First-principles data

Y₂Mg [I4/mmm, tetragonal] | mBEEF | conventional cell volume: 179.4 Å³ | number of atoms in the cell: 6
In₃CuAg₂Au₉ [P3m1, trigonal] | PBE | unit-cell volume: 310.5 Å³ | number of atoms in the cell: 15
Pt₂Ni₂GeSi₃ [Pm, monoclinic] | RPBE | volume of the conventional unit cell (8 atoms): 116.4 Å³
Cu₂Pt₅W [I4/mmm, tetragonal] | r2SCAN | unit-cell volume (16 atoms): 230.2 Å³
Ru₂LuGeSi [Fmm2, orthorhombic] | r²SCAN+SOC | volume of the conventional unit cell: 332.6 Å³ | number of atoms in the cell: 20
CsTlCu2Cl4 [I222] | HSE06 | cell volume V (16 atoms): 528.9 Å³
V₂ThSrO₈ [I-4m2, tetragonal] | HSE06 | cell volume (Z = 2): 354.7 Å³ | volume per atom: 14.78 Å³
PtMgLiP [P6₃mc, hexagonal] | PBE | volume of the conventional unit cell (8 atoms): 124.6 Å³
Zr2ZnGa3 [R-3m] | vdW-DF2 | volume of the unit cell (hexagonal axes): 332.3 Å³ | number of formula units Z: 3
InTi₂YC [P4/mmm, tetragonal] | PBEsol | unit cell volume (Z = 1): 86.97 Å³ | volume per atom: 17.39 Å³
Au4Ag [C2/m] | PBEsol | volume of the conventional unit cell: 169.1 Å³ | number of formula units Z: 2
Li6Sr4TaNbN8 [C2] | PET-MAD-S 1.6 (machine-learned potential) | unit cell volume: 568.4 Å³ | number of formula units Z: 2
C15 terbium dialuminide | r2SCAN | unit cell volume: 484.6 Å³ | number of atoms in the cell: 24
Cu₄KSe₃ [P4/mmm, tetragonal] | PBE | volume of the unit cell (Z = 1): 161.7 Å³
HfCo₂Ge₂ [I4/mmm, tetragonal] | PBEsol | cell volume V: 140.2 Å³ | number of atoms in the cell: 10
WTa5Al2 [P-4m2] | HSE06 | unit cell volume: 136.1 Å³ | number of atoms in the cell: 8
Mn₂BaAsN [Cmcm, orthorhombic] | r2SCAN | cell volume V (Z = 4): 376.4 Å³
PtSr₄N [C2/c, monoclinic] | r2SCAN | cell volume V: 725.0 Å³ | number of atoms in the cell: 24 | volume per atom: 30.21 Å³
MnSn2O2Cl2 [C2/m] | rVV10 (remark: not the ground state) | unit cell volume (14 atoms): 284.3 Å³
Zn₃RuFe₂ [P4/mmm, tetragonal] | HSEsol (remark: doubtful: the cell isn't fully relaxed) | cell volume (6 atoms): 79.25 Å³ | volume per atom: 13.21 Å³
OsAl [Pm-3m] | rSCAN | volume of the conventional unit cell: 26.93 Å³ | number of atoms in the cell: 2 | volume per atom: 13.46 Å³
Ga₃AlIn₂As₆ [P1, triclinic] | MACE-MPA-0 (machine-learned potential) | volume of the unit cell (12 atoms): 306.7 Å³ | volume per atom: 25.56 Å³
Pt₂NiSb₃ [P6₃/mmc, hexagonal] | r2SCAN | volume of the unit cell: 235.4 Å³ | number of atoms in the cell: 12 | volume per atom: 19.62 Å³
SrLaMg2 [P4/mmm] | r2SCAN | cell volume V: 136.2 Å³ | number of atoms in the cell: 4